crystal, symmetry, theory, remark, result
Ag2BaS4Ti, I222, r²SCAN, signs depend on the cell's orientation, piezoelectric strain coefficient (d14) -8.5 pC/N; piezoelectric strain coefficient (d25) 22.4 pC/N; piezoelectric strain coefficient (d36) -6.8 pC/N
Bi2Hf3Pd4Sb2, I-42m, r²SCAN, signs depend on the cell's orientation, piezoelectric strain coefficient (d14) 1.3 pC/N; piezoelectric strain coefficient (d36) 2.4 pC/N
InSe3Y, P3m1, r2SCAN+rVV10 and r2SCAN, signs depend on the cell's orientation, piezoelectric strain coefficient (d15) -2.5 pC/N; piezoelectric strain coefficient (d22) 1.1 pC/N; piezoelectric strain coefficient (d31) 1.4 pC/N; piezoelectric strain coefficient (d33) -18.0 pC/N
ClFO7Pb2Se2Ti, P2_1, r²SCAN, signs depend on the cell's orientation, piezoelectric strain coefficient (d34) -2.5 pC/N; piezoelectric strain coefficient (d36) 0.9 pC/N
sodalite-type ClGa3Li4O12Si3, -, r²SCAN, signs depend on the cell's orientation, piezoelectric strain coefficient (d14) 4.6 pC/N
InNi2O6Sb, R3, r2SCAN+U and HSE06, signs depend on the cell's orientation, piezoelectric strain coefficient (d11) -1.5 pC/N; piezoelectric strain coefficient (d14) 0.3 pC/N; piezoelectric strain coefficient (d15) 3.0 pC/N; piezoelectric strain coefficient (d22) 0.9 pC/N; piezoelectric strain coefficient (d31) 0.7 pC/N; piezoelectric strain coefficient (d33) -2.6 pC/N
Zr3GeO8, I-42m, r²SCAN, signs depend on the cell's orientation, piezoelectric strain coefficient (d14) 78.9 pC/N; piezoelectric strain coefficient (d36) 6.3 pC/N
AgBi4F13, I-4, r²SCAN, signs depend on the cell's orientation, piezoelectric strain coefficient (d14) 21.5 pC/N; piezoelectric strain coefficient (d15) 21.1 pC/N; piezoelectric strain coefficient (d31) 3.6 pC/N; piezoelectric strain coefficient (d36) 14.4 pC/N